Crystal & Space group & lab value & Method & DMFT magnetic-ion character of the band-edge states (lesser of the two edge values, 0 if there is no gap or a broad band defines it) [%] & Electronic heat capacity coefficient by DMFT [mJ/(mol K²)] \\
\hline
ζ-Fe2N-type V2C & - & VC0.5 (alloy, orthorhombic, Pbcn): Sommerfeld coefficient 2.27 mJ/(mol K²) & PBEsol+DMFT at 600 K with a fixed double counting & 0.00 & 4.62 \\
TiB & Pnma & Sommerfeld coefficient 2.96 mJ/(mol K²) & PBEsol+DMFT at 600 K with a fixed double counting & 0.00 & 2.74 \\